According to r2SCAN, La2Ni2GeSi [P4mm] has a V/N of 20.6 Å3/atom. At the r2SCAN level, Ti5W2 [I4/mmm] shows a V/N of 16.9 Å3/atom.